First-principles data

LaMnOTe2 [C2/m, #12], point defect I_Te (3-fold site), sublattice concentration 1/12
functional: HSE06
remark: not the ground state
net magnetic moment of the simulation cell (spin only): 26.99 Bohr magnetons
maximum local spin moment: 4.394 Bohr magnetons

CsK2YbP2O8 [P-3m1, #164], point defect Yb_K⁰, 28 atoms per supercell
functional: r²SCAN
remark: 4f levels left out; 4f moments left out
net magnetic moment of the simulation cell (spin only): 1 Bohr magnetons
maximum local spin moment: 0.170 Bohr magnetons

Sn2Ge9Si [P3m1, #156], point defect Ga_Sn (site 1 of 2), sublattice concentration 1/8
functional: GGA-PBEsol
remark: doubtful: the moment doesn't fit the electron count, so bands are partly filled on this k-mesh
net magnetic moment of the simulation cell (spin only): 0.524 Bohr magnetons
maximum local spin moment: 0.024 Bohr magnetons

zincblende silicon carbide, point defect W_Si, sublattice concentration 1/27
functional: r²SCAN
remark: doubtful: the moment doesn't fit the electron count, so bands are partly filled on this k-mesh
net magnetic moment of the simulation cell (spin only): 1.846 Bohr magnetons
maximum local spin moment: 0.870 Bohr magnetons

M-yttrium niobate, point defect Gd_Nb, sublattice concentration 1/4
functional: r²SCAN
net magnetic moment of the simulation cell (spin only): 5.001 Bohr magnetons
maximum local spin moment: 6.707 Bohr magnetons

MnIr8 [I4/mmm, #139], point defect Va_Ir⁰ (next to 11 Ir and 1 Mn), 27 atoms per supercell
functional: mBEEF
remark: doubtful
net magnetic moment of the simulation cell (spin only): 6.149 Bohr magnetons

LiCaGaN2 [P2_1/c, #14], point defect Co_Li, 25% Co substitution
functional: GGA-PBEsol
net magnetic moment of the simulation cell (spin only): 2 Bohr magnetons
maximum local spin moment: 1.640 Bohr magnetons

tetragonal SrHfO3 [I4/mcm], Sc substituting for Sr, 1 in 6
functional: HSE06
net magnetic moment of the simulation cell (spin only): 1 Bohr magnetons
maximum local spin moment: 0.721 Bohr magnetons

ε-molybdenum(VI) oxide, point defect Zn_Mo, 25% Zn substitution
functional: LAK
net magnetic moment of the simulation cell (spin only): 4 Bohr magnetons
maximum local spin moment: 1.468 Bohr magnetons

kesterite-type CZTS, point defect W_Sn, sublattice concentration 1/4
functional: r²SCAN
net magnetic moment of the simulation cell (spin only): 2 Bohr magnetons

chromium selenide bromide, point defect S_Se in a sheet, sublattice concentration 1/12
functional: r²SCAN
net magnetic moment of the simulation cell (spin only): 36 Bohr magnetons
maximum local spin moment: 3.036 Bohr magnetons

NaTl3Cu4Te2O12 [C2/m], Sb substituting for Cu, 1 in 8
functional: GGA-PBEsol
remark: not the ground state
net magnetic moment of the simulation cell (spin only): 6 Bohr magnetons
maximum local spin moment: 0.541 Bohr magnetons

RbFeSe2 [C2/c, #15], point defect Va_Rb⁰, 32 atoms per supercell
functional: HLE16
remark: doubtful: the moment doesn't fit the electron count, so bands are partly filled on this k-mesh
net magnetic moment of the simulation cell (spin only): 0.557 Bohr magnetons
maximum local spin moment: 3.422 Bohr magnetons

ε-indium monoselenide, point defect Mo_Se (site 1 of 2), sublattice concentration 1/16
functional: r²SCAN
net magnetic moment of the simulation cell (spin only): 4 Bohr magnetons
maximum local spin moment: 3.215 Bohr magnetons

ordered Si1.25Ge1.75N4 [P1, #1], point defect Va_N⁰ (site 10 of 16), 28 atoms per supercell
functional: GGA-PBEsol
remark: doubtful
net magnetic moment of the simulation cell (spin only): 0.499 Bohr magnetons
maximum local spin moment: 0.109 Bohr magnetons

Li3ScB2O6 [P2_1/c, #14], point defect F_O (site 3 of 3), sublattice concentration 1/24
functional: r²SCAN
net magnetic moment of the simulation cell (spin only): 1 Bohr magnetons
maximum local spin moment: 0.354 Bohr magnetons

AgBC4N4 [P-43m], Al substituting for N, 1 in 16
functional: r²SCAN
net magnetic moment of the simulation cell (spin only): 2 Bohr magnetons
maximum local spin moment: 0.786 Bohr magnetons

CaCrF5 [C2/c], O substituting for F (site 2 of 3), 1 in 20
functional: optPBE-vdW
net magnetic moment of the simulation cell (spin only): 11 Bohr magnetons
maximum local spin moment: 2.786 Bohr magnetons

ordered Mg0.125Cd0.25Zn0.625O [Pm, #6], point defect Va_Cd⁰ (site 1 of 2), 32 atoms per supercell
functional: r²SCAN
net magnetic moment of the simulation cell (spin only): 1.942 Bohr magnetons
maximum local spin moment: 0.496 Bohr magnetons

Na2BaMgP2O8 [P-3, #147], point defect N_O (5-fold site), sublattice concentration 1/24
functional: vdW-DF-C09
net magnetic moment of the simulation cell (spin only): 1 Bohr magnetons
maximum local spin moment: 0.762 Bohr magnetons